First-principles data

Formula	Symmetry	Method	Remark	Result
intermetallic MgZrPd2	Fm-3m	HSE06	-	volume of the unit cell (16 atoms) 276.8 Å³
intermetallic Ti5Cr	P-62m	SevenNet-0 (machine-learned potential)	doubtful: it relaxed to a cell whose proportions differ from the given one's by over 8%	unit cell volume 98.06 Å³; number of formula units Z 1
ReMoS4	R3m	PBE+D3(BJ)	-	cell volume V (hexagonal axes) 307.3 Å³; number of formula units Z 3
In3AlAs4	I-42m	r2SCAN	-	unit cell volume 430.6 Å³; number of atoms in the cell 16
Ca3Cr2O6 (calcium chromium oxide)	I4/mmm	PBE+U	-	unit-cell volume 282.5 Å³; number of formula units Z 2
intermetallic TaAu	P4/mmm	MS0	-	unit-cell volume (2 atoms) 33.63 Å³
intermetallic Mg4Pd7Ga6	Im-3m	r2SCAN	-	unit cell volume 548.1 Å³; number of formula units Z 2; volume per atom 16.12 Å³
intermetallic BaCaZn2	R3m	HISS	-	cell volume (hexagonal axes) 421.1 Å³; number of formula units Z 3